First-principles data

| Compound | Functional | Remark | κ_min (Cahill-Pohl, 300 K) [W/(m K)] | Cahill-Pohl minimum thermal conductivity at high temperature [W/(m K)] | Longitudinal wave velocity [km/s] | Shear wave speed [km/s] |
|---|---|---|---|---|---|---|
| amorphous Zr-Ta-Hf-O (cation ratio Zr:Ta:Hf = 62:24:14) | r²SCAN+rVV10 | a learned potential made the glass | 0.94 | 1.1 | 5.08 | 2.61 |
| amorphous IGTO (Sn:Ga:In = 46:34:20) | r²SCAN+rVV10 | a learned potential made the glass | 0.97 | 1.1 | 5.19 | 2.66 |
| amorphous (Hf0.55Ti0.45)O2 | r²SCAN+rVV10 | a learned potential made the glass | 0.98 | 1.1 | 5.07 | 2.63 |
| amorphous indium-germanium-tellurium-selenium (13 at.% In, 48 at.% Ge, 12 at.% Te and 27 at.% Se) | r²SCAN+rVV10 | a learned potential made the glass; its conductivities tend to be high | 0.41 | 0.42 | 3.21 | 1.77 |
| amorphous germanium-tellurium-selenium (20 at.% Ge, 58 at.% Te and 22 at.% Se) | r²SCAN+rVV10 | a learned potential made the glass; its conductivities tend to be high | 0.24 | 0.24 | 2.17 | 1.19 |